With HSE06, we obtain for Hf(Si) in glassy Si0.4286N0.5714 (remark: this method failed its lab check in oxides; a learned potential made the glass; the carrier often lies away from the defect) a CTL standard deviation across sites, (+1/0), relative to E_VBM of 0.54 eV and a CTL standard deviation across sites, (0/-1), relative to E_VBM of 0.35 eV.
With HSE06, we obtain for Rh(Si) in glassy O66.67Si33.33 (remark: this method failed its lab check; a learned potential made the glass; HSE06 spreads holes too much in silica) a CTL standard deviation across sites, (+1/0), relative to E_VBM of 0.26 eV, a CTL standard deviation across sites, (0/-1), relative to E_VBM of 0.28 eV and a CTL standard deviation across sites, (-1/-2), relative to E_VBM of 0.35 eV.
Calculations on Cu(Hf) in glassy Al25Hf12.5O62.5 with HSE06 (remark: this method failed its lab check; a learned potential made the glass) yield a CTL standard deviation across sites, (0/-1), relative to E_VBM of 0.26 eV, a CTL standard deviation across sites, (-1/-2), relative to E_VBM of 0.36 eV and a CTL standard deviation across sites, (-2/-3), relative to E_VBM of 0.54 eV.
With HSE06, we obtain for Mg(i) in glassy Al40O60 (remark: this method failed its lab check; a learned potential made the glass) a CTL standard deviation across sites, (+2/+1), relative to E_VBM of 0.46 eV, a CTL standard deviation across sites, (+1/0), relative to E_VBM of 0.53 eV and a CTL standard deviation across sites, (+2/0), relative to E_VBM of 0.40 eV.
Calculations on Ni(Al) in glassy Al50N50 with HSE06 (remark: this method failed its lab check in oxides; a learned potential made the glass; the carrier often lies away from the defect) yield a CTL standard deviation across sites, (+1/0), relative to E_VBM of 0.33 eV and a CTL standard deviation across sites, (+1/-1), relative to E_VBM of 0.18 eV.
With HSE06, we obtain for Pt(Zr) in glassy O66.67Zr33.33 (remark: this method failed its lab check; a learned potential made the glass) a CTL standard deviation across sites, (+1/0), relative to E_VBM of 0.22 eV, a CTL standard deviation across sites, (0/-1), relative to E_VBM of 0.26 eV, a CTL standard deviation across sites, (-1/-2), relative to E_VBM of 0.53 eV, a CTL standard deviation across sites, (-2/-3), relative to E_VBM of 0.29 eV, a CTL standard deviation across sites, (-3/-4), relative to E_VBM of 0.87 eV and a CTL standard deviation across sites, (0/-2), relative to E_VBM of 0.34 eV.
Calculations on Cl on O's site in amorphous Si2N2O with HSE06 (remark: this method failed its lab check in oxides; a learned potential made the glass) yield a CTL standard deviation across sites, (+1/0), relative to E_VBM of 0.55 eV, a CTL standard deviation across sites, (0/-1), relative to E_VBM of 0.51 eV and a CTL standard deviation across sites, (+1/-1), relative to E_VBM of 0.50 eV.
With HSE06, we obtain for Re on Ga's site in amorphous InGaZnO4 (remark: this method failed its lab check; a learned potential made the glass; only 2 of 6 sites gave a value) a CTL standard deviation across sites, (0/-1), relative to E_VBM of 0.06 eV and a CTL standard deviation across sites, (+1/-1), relative to E_VBM of 0.15 eV.
Calculations on F(N) in glassy Al42.86N14.29O42.86 with HSE06 (remark: this method failed its lab check in oxides; a learned potential made the glass) yield a CTL standard deviation across sites, (+2/+1), relative to E_VBM of 0.39 eV, a CTL standard deviation across sites, (+1/0), relative to E_VBM of 0.35 eV and a CTL standard deviation across sites, (+2/0), relative to E_VBM of 0.35 eV.
Calculations on C on O's site in amorphous ZrSiO4 with HSE06 (remark: this method failed its lab check; a learned potential made the glass) yield a CTL standard deviation across sites, (+2/+1), relative to E_VBM of 0.30 eV, a CTL standard deviation across sites, (+1/0), relative to E_VBM of 0.51 eV, a CTL standard deviation across sites, (0/-1), relative to E_VBM of 0.30 eV, a CTL standard deviation across sites, (-1/-2), relative to E_VBM of 0.62 eV, a CTL standard deviation across sites, (+2/0), relative to E_VBM of 0.21 eV and a CTL standard deviation across sites, (+1/-1), relative to E_VBM of 0.33 eV.
With HSE06, we obtain for Fe(Hf) in glassy Hf16.67O66.67Si16.67 (remark: this method failed its lab check; a learned potential made the glass) a CTL standard deviation across sites, (+1/0), relative to E_VBM of 0.43 eV, a CTL standard deviation across sites, (0/-1), relative to E_VBM of 0.32 eV, a CTL standard deviation across sites, (-1/-2), relative to E_VBM of 0.45 eV, a CTL standard deviation across sites, (-2/-3), relative to E_VBM of 0.50 eV and a CTL standard deviation across sites, (+1/-1), relative to E_VBM of 0.31 eV.
Calculations on H(O) in glassy Al25O62.5Si12.5 with HSE06 (remark: this method failed its lab check; a learned potential made the glass; HSE06 spreads holes too much in silica; the carrier often lies away from the defect) yield a CTL standard deviation across sites, (+1/-1), relative to E_VBM of 0.29 eV.